IrCu2Zn8 (space group Immm) by r2SCAN -> CIE L* 82, CIELAB red-green coordinate a* 4, b* coordinate in CIELAB colour space 4, chroma (C*$_{ab}$) 6